Calculated properties

tetragonal AuAgPdFe (space group P4mm) by r²SCAN -> interband part of Im ε(ω) at a photon energy of 0.5 eV 68, interband part of Im ε(ω) at a photon energy of 0.75 eV 50, interband part of Im ε(ω) at a photon energy of 1 eV 32, interband part of Im ε(ω) at a photon energy of 1.25 eV 26, interband part of Im ε(ω) at a photon energy of 1.5 eV 21, interband part of Im ε(ω) at a photon energy of 2 eV 17
monoclinic InMg11Y (space group C2/m) by r²SCAN -> interband part of Im ε(ω) at a photon energy of 0.5 eV 88, interband part of Im ε(ω) at a photon energy of 0.75 eV 76, interband part of Im ε(ω) at a photon energy of 1 eV 60, interband part of Im ε(ω) at a photon energy of 1.25 eV 55, interband part of Im ε(ω) at a photon energy of 1.5 eV 44, interband part of Im ε(ω) at a photon energy of 2 eV 22